DFT results

Fr₂TaOF₅ [P2₁/m] by r2SCAN+rVV10 -> cell volume (Z = 2) 353.7 Å³, volume per atom 19.65 Å³
rock-salt cesium iodide by r2SCAN+rVV10 -> cell volume 451.8 Å³, number of atoms in the cell 8, volume per atom 56.48 Å³
NiSnO₃ (nickel stannate) [R3c] by r2SCAN+U -> cell volume (hexagonal axes) 330.9 Å³, number of formula units Z 6, volume per atom 11.03 Å³
Cs₄SrH₆ [R3̄c] by r2SCAN+rVV10 -> cell volume (hexagonal axes, 66 atoms) 1800 Å³
Ag [Fm-3m] by GFN1-xTB (tight binding) -> cell volume (4 atoms) 75.70 Å³
delafossite CuInO2 [R-3m] by PET-OMat-S (machine-learned potential) -> cell volume (hexagonal axes) 170.8 Å³, number of atoms in the cell 12, volume per atom 14.24 Å³
LaSn [Cmcm] by r2SCAN+rVV10 -> cell volume (8 atoms) 254.6 Å³
La₂Sc [Immm] by DFT-PBEsol -> cell volume 180.9 Å³, number of atoms in the cell 6, volume per atom 30.14 Å³
Na₂CdPb [F4̄3m] by PET-OMAD-S (machine-learned potential) -> cell volume (Z = 4) 396.4 Å³
Ta₄VW [C2/m] by DFT-r2SCAN -> cell volume (12 atoms) 203.6 Å³, volume per atom 16.97 Å³
Na₆ZnCd₂ [C2/m] by DFT (LDA) -> cell volume 470.3 Å³, number of atoms in the cell 18
η-AuSn4 [Ccce] by DFT (LDA) -> cell volume 491.6 Å³, number of formula units Z 4